DFT results

intermetallic CaRhPd₂In₄ (space group No. 166) by r2SCAN meta-GGA -> energy above hull (E_hull) 97 meV/atom, E_coh 3.70 eV atom⁻¹, DOS(EF) 0.42 per eV per atom, bare linear specific-heat coefficient γb 7.84 mJ/(mol K²), D_calc 7.98 g cm⁻³
intermetallic V₉W₄ (space group No. 166) by r2SCAN meta-GGA -> energy above hull (E_hull) 38 meV/atom, E_coh 5.70 eV atom⁻¹, DOS(EF) 0.57 per eV per atom, bare linear specific-heat coefficient γb 17.4 mJ/(mol K²), D_calc 10.79 g cm⁻³, formation energy with SOC -0.010 eV atom⁻¹
intermetallic La₃Cu₂ (space group No. 127) by r2SCAN meta-GGA -> energy above hull (E_hull) 59 meV/atom, E_coh 3.99 eV atom⁻¹, DOS(EF) 1.06 per eV per atom, bare linear specific-heat coefficient γb 12.50 mJ/(mol K²), D_calc 6.71 g cm⁻³
calcium palladium zinc phosphide (Ca₃Pd₂Zn₂P₄) (space group No. 164) by r2SCAN meta-GGA -> energy above hull (E_hull) 14 meV/atom, E_coh 3.80 eV atom⁻¹, DOS(EF) 0.27 per eV per atom, bare linear specific-heat coefficient γb 7.0 mJ/(mol K²), D_calc 4.54 g cm⁻³
intermetallic Sc₄Ru₂CuAl (space group No. 166) by r2SCAN meta-GGA -> energy above hull (E_hull) 44 meV/atom, E_coh 5.04 eV atom⁻¹, DOS(EF) 0.51 per eV per atom, bare linear specific-heat coefficient γb 9.52 mJ/(mol K²), D_calc 5.73 g cm⁻³
intermetallic Sr₃InGaSn₂ (space group No. 44) by r2SCAN meta-GGA -> energy above hull (E_hull) 21 meV/atom, E_coh 3.15 eV atom⁻¹, DOS(EF) 0.28 per eV per atom, bare linear specific-heat coefficient γb 4.55 mJ/(mol K²), D_calc 4.99 g cm⁻³, formation energy with SOC -0.700 eV atom⁻¹
tantalum niobium selenide (TaNb₂Se₄) (space group No. 12) by r2SCAN meta-GGA -> energy above hull (E_hull) 79 meV/atom, E_coh 5.31 eV atom⁻¹, DOS(EF) 0.32 per eV per atom, bare linear specific-heat coefficient γb 5.25 mJ/(mol K²), D_calc 8.04 g cm⁻³, formation energy with SOC -0.885 eV atom⁻¹
intermetallic Sc₂Cu₃Zn (space group No. 194) by r2SCAN meta-GGA -> energy above hull (E_hull) 5 meV/atom, E_coh 3.82 eV atom⁻¹, DOS(EF) 0.64 per eV per atom, bare linear specific-heat coefficient γb 9.06 mJ/(mol K²), D_calc 6.33 g cm⁻³